Calculated properties

ScTiAu2 [Pmm2], periodic 3/3 multilayer by PBEsol -> average bond length from Sc to its 12 closest atoms 2.975 Å